First-principles data

With r²SCAN+rVV10, we obtain for Tl$_3$NpSn$_2$Se$_6$ (space group C2/m) a formation energy per atom of -0.76 eV/atom.